Simulation summary

1. trigonal RbOsTeO$_{6}$ (space group P312, no. 149): r2SCAN average volume per atom 16.7 Å³/atom
2. orthorhombic Rb$_{3}$FeBr$_{5}$ (rubidium iron bromide) (space group Ibam, no. 72): r2SCAN+U+rVV10 average volume per atom 34.1 Å³/atom